Simulation summary

crystal & space group & theory & magnetic moment per atom [μ_B/atom] \\
\hline
scandium hafnium nitride Sc5HfN4 & C2/m & GGA-PBEsol & 0.0 \\
intermetallic Ir2Cu2Ni & R-3m & HSE & 0.2 \\
intermetallic Nb5Sn & Cmmm & r²SCAN & 0.0 \\
intermetallic V3Rh6Ga & P2_1/m & r²SCAN & 0.0 \\
TaPd2Se4 & P21/m & r2SCAN+rVV10 & 0.0 \\
hafnium platinum gold silicide Hf4PtAu2Si & Amm2 & r²SCAN & 0.0 \\
Li2TaNbO4 & Pmma & r2SCAN+rVV10 & 0.0 \\
rubidium actinium manganese selenide RbAcMnSe3 & P2_1/m & r2SCAN+rVV10 & 0.0 \\
intermetallic CoRuZnSn & F-43m & r²SCAN & 0.0 \\
magnesium scandium sulfide Mg3ScS4 & Cmmm & r²SCAN & 0.0 \\
rubidium neptunium zirconium sulfide Rb4Np3ZrS8 & R-3m & r2SCAN+rVV10 & 0.0 \\
ordered Ba0.5Sr0.5Cr2O4 & P-31m & GGA-PBEsol & 0.9 \\
Sc2Cr2Ge2C & C2/m & r²SCAN & 0.0 \\
BaTiO3 & R-3 & HSE & 0.0 \\
hcp Mg & - & GGA-PBEsol & 0.0 \\
scandium tin oxide Sc2SnO4 & Pca2_1 & r2SCAN+rVV10 & 0.0 \\